{"formula": "Cs2Co2Mo3O12", "sg": "P212121", "xc": "r²SCAN+U", "conventional cell volume (76 atoms) [Å³]": 1284, "volume per atom [Å³]": 16.89}
{"formula": "Cs5CuO2Se", "sg": "P4/mmm", "xc": "r²SCAN+rVV10", "unit-cell volume (9 atoms) [Å³]": 316.6, "volume per atom [Å³]": 35.18}
{"formula": "Sc8FeRu3Pd4", "sg": "I4/mmm", "xc": "r2SCAN", "conventional cell volume [Å³]": 540.5, "number of atoms in the cell": 32, "volume per atom [Å³]": 16.89}
{"formula": "Rb2AgTeH", "sg": "P4/mmm", "xc": "PET-MAD-S 1.6 (machine-learned potential)", "unit-cell volume (Z = 1) [Å³]": 148.8}
{"formula": "BaPt2Zn2", "sg": "I4/mmm", "xc": "CHGNet 0.3.0 (machine-learned potential)", "unit-cell volume [Å³]": 215.1, "number of formula units Z": 2, "volume per atom [Å³]": 21.51}
{"formula": "ScHfAl4", "sg": "F-43m", "xc": "LAK", "cell volume (Z = 4) [Å³]": 424.2, "volume per atom [Å³]": 17.67}
{"formula": "Cs2Sb2TeS3", "sg": "P-1", "xc": "r²SCAN+rVV10", "volume of the conventional unit cell [Å³]": 549.9, "number of formula units Z": 2}
{"formula": "CdAs2", "sg": "C2221", "xc": "r2SCAN", "cell volume V [Å³]": 337.8, "number of formula units Z": 4, "volume per atom [Å³]": 28.15}
{"formula": "Sn7GeO8", "sg": "Cm", "xc": "LDA", "cell volume V [Å³]": 525.9, "number of formula units Z": 2}
{"formula": "NiCN2", "sg": "P-6m2", "xc": "PBEsol", "cell volume (8 atoms) [Å³]": 74.10, "volume per atom [Å³]": 9.263}
{"formula": "La3RuSn6", "sg": "Cmcm", "xc": "r2SCAN", "unit cell volume (40 atoms) [Å³]": 1106}
{"formula": "TiMoPd4", "sg": "C2/m", "xc": "MACE-MPA-0 (machine-learned potential)", "cell volume (12 atoms) [Å³]": 183.7, "volume per atom [Å³]": 15.31}
{"formula": "Ba2B5O9Cl", "sg": "C2", "xc": "r2SCAN", "unit cell volume (34 atoms) [Å³]": 439.3}
{"formula": "YAl3N4", "sg": "Cm", "xc": "r2SCAN", "conventional cell volume [Å³]": 195.2, "number of formula units Z": 2}
{"formula": "Cd2P3I", "sg": "C2/c", "xc": "r2SCAN", "conventional cell volume [Å³]": 582.0, "number of atoms in the cell": 24}
{"formula": "NiFe5O8", "sg": "P2/m", "xc": "r²SCAN+U", "conventional cell volume (Z = 1) [Å³]": 151.3, "volume per atom [Å³]": 10.81}
{"formula": "HfSi4C3Ge2", "sg": "Imm2", "xc": "r²SCAN+rVV10", "volume of the conventional unit cell (20 atoms) [Å³]": 291.0}
{"formula": "monoclinic WO2", "sg": "P21/c", "xc": "r²SCAN+U", "unit cell volume (12 atoms) [Å³]": 137.0}
{"formula": "CdHgSe2", "sg": "R3m", "xc": "SevenNet-l3i5 (machine-learned potential)", "volume of the unit cell (hexagonal axes) [Å³]": 365.2, "number of atoms in the cell": 12}
{"formula": "Pd6Au5Ag", "sg": "P2/m", "xc": "HSE06", "unit-cell volume [Å³]": 194.2, "number of formula units Z": 1}
{"formula": "C14H16F2N2O3", "sg": "P-1", "xc": "r²SCAN+rVV10", "unit cell volume (Z = 2) [Å³]": 649.7, "volume per atom [Å³]": 8.780}
{"formula": "zinc-blende SiGe", "sg": "F-43m", "xc": "MS2", "cell volume [Å³]": 171.2, "number of formula units Z": 4}
{"formula": "CuCoSe2", "sg": "P-42m", "xc": "r2SCAN", "unit cell volume (Z = 2) [Å³]": 163.9}
{"formula": "SrPt2Ga2", "sg": "I4/mmm", "xc": "r2SCAN", "cell volume V (Z = 2) [Å³]": 200.7}